DFT results

[r2SCAN+rVV10] C14H28N2O12Zn (P-1): energy above the ground-state hull = 96 meV per atom, E_coh = 4.47 eV per atom, density = 1.68 g/cm³
[r2SCAN+U] Tl2PuCl6 (C2/m): energy above the ground-state hull = 6 meV per atom, density = 5.16 g/cm³